DFT results

| Crystal | Space group | Functional | Remark | Result |
|---|---|---|---|---|
| langbeinite-type Cd₂O₁₂S₃Tl₂ | - | r2SCAN+D3 | D3 may have made this false | unit cell volume 1125 Å³; number of formula units Z 4 |
| C7H3F2N | P21/m | r2SCAN+D4 | - | unit cell volume (26 atoms) 295.7 Å³ |
| Co₂Ni₅Pt | P4/mmm | PBEsol | - | unit cell volume (Z = 1) 88.40 Å³ |
| Cd₂Se₃Zn | Imm2 | r2SCAN+rVV10 | - | unit cell volume 314.9 Å³; number of atoms in the cell 12 |
| Co₃IrSi₄ | R3 | SevenNet-l3i5 (machine-learned potential) | - | unit cell volume (hexagonal axes) 278.8 Å³; number of formula units Z 3; volume per atom 11.62 Å³ |
| wadeite (K₂O₉Si₃Zr) | - | r2SCAN | - | unit cell volume 425.4 Å³; number of formula units Z 2 |
| GaInK₂O₄ | P2/m | r2SCAN+D3(BJ)-ATM | - | unit cell volume 105.5 Å³; number of formula units Z 1 |
| MgIn2HfO6 | R3 | r2SCAN+D3(BJ) | - | unit cell volume (hexagonal axes, Z = 3) 359.3 Å³; volume per atom 11.98 Å³ |
| SbAsAg2Se4 | P2/m | PET-OMat-S (machine-learned potential) | - | unit cell volume (Z = 1) 184.2 Å³ |
| KHgScF6 | P-31c | r2SCAN | - | unit cell volume 316.6 Å³; number of formula units Z 2 |
| FeInPt₆ | P4/mmm | r2SCAN | - | unit cell volume (Z = 1) 123.4 Å³; volume per atom 15.42 Å³ |
| MgO₁₃P₃V₃ | P2₁ | r2SCAN+U | - | unit cell volume (40 atoms) 478.8 Å³; volume per atom 11.97 Å³ |
| C₂Pd₂V₃ | R3̄m | r2SCAN | - | unit cell volume (hexagonal axes, 21 atoms) 241.7 Å³ |
| S₂SeTeZr₂ | P3m1 | BEEF-vdW | - | unit cell volume 164.8 Å³; number of formula units Z 1; volume per atom 27.47 Å³ |
| Ni₃Pd | Fmmm | PET-OMat-S (machine-learned potential) | - | unit cell volume (16 atoms) 192.0 Å³; volume per atom 12.00 Å³ |
| CN₂TaW₂ | Cm | HSEsol | - | unit cell volume (Z = 2) 121.9 Å³ |
| CLa | I4/mmm | PBEsol | - | unit cell volume (4 atoms) 77.68 Å³ |
| Sc4HfAl2 | R-3m | r2SCAN | - | unit cell volume (hexagonal axes) 450.4 Å³; number of formula units Z 3 |
| MoH | P42/mmc | TPSS | - | unit cell volume 37.84 Å³; number of atoms in the cell 4 |
| AuCs₃Te | P6₃/mmc | r2SCAN | - | unit cell volume (10 atoms) 635.9 Å³ |
| MgHfIrGa | F-43m | LDA | - | unit cell volume 248.5 Å³; number of formula units Z 4; volume per atom 15.53 Å³ |
| TlInClBr | P4mm | MACE-MPA-0 (machine-learned potential) | - | unit cell volume (Z = 1) 130.7 Å³ |
| lacunar spinel V4GeSe8 | F-43m | PET-OMat-S (machine-learned potential) | - | unit cell volume 1078 Å³; number of formula units Z 4 |
| KLi2FeF6 | I4mm | r2SCAN+U | - | unit cell volume 262.8 Å³; number of formula units Z 2; volume per atom 13.14 Å³ |
| CaPb₄Se₅ | I4/m | r2SCAN+rVV10 | - | unit cell volume 569.4 Å³; number of formula units Z 2 |
| Sc2GaSi | Amm2 | r2SCAN | - | unit cell volume (Z = 2) 152.1 Å³ |
| BaCu | P6₃/mmc | PBE | - | unit cell volume 291.7 Å³; number of atoms in the cell 8; volume per atom 36.46 Å³ |
| Ba₆MgO₂Pb | Fm3̄m | LDA | - | unit cell volume 1246 Å³; number of formula units Z 4 |
| Cu₆GaZn₂ | C2/m | r2SCAN | - | unit cell volume (Z = 2) 220.3 Å³ |
| Cs4MgCdPb2 | C2/m | r2SCAN | - | unit cell volume 773.9 Å³; number of formula units Z 2; volume per atom 48.37 Å³ |
| AsOsTe | P2₁ | r2SCAN | - | unit cell volume (12 atoms) 241.2 Å³ |
| CaAgI2Br | C2 | HSE06 | - | unit cell volume 691.6 Å³; number of formula units Z 4 |